Calculated properties

r²SCAN predicts that Ba3PaZr2O9 (P-3m1) has a site moments (Pa) of 0.69 μB.
r²SCAN gives Y5Pt2O12 (C2/m) a site moments (Pt) of 0.18 μB.